Simulation summary

NbO₂₀P₄V₃ (I4, tetragonal); r²SCAN+U; theoretical density 3.54 g/cm^3; decomposition energy (negative if stable) 11 meV atom⁻¹
La2Ni4PtAs3 (P-4m2); r2SCAN meta-GGA; bulk resistivity times mean free path along the axis where the product is largest 28.3 ×10⁻¹⁶ Ω m²
BCa₂ClN₂ (Pnma, orthorhombic); r2SCAN meta-GGA; modulus of rigidity 27.7 GPa; modulus of elasticity 73.0 GPa; Poisson coefficient 0.32; theoretical density 2.52 g/cm^3; K 66.0 GPa; universal anisotropy factor A_U 0.12; vs observed: BCa2ClN2 (orthorhombic): density = 2.5 g/cm³ (from X-ray cell)
LaNi₁₀Zr (Pmmm, orthorhombic); r²SCAN+SOC; m_L(La) with spins along the a direction -0.003 Bohr magnetons; m_L(Zr) with spins along the a direction -0.003 Bohr magnetons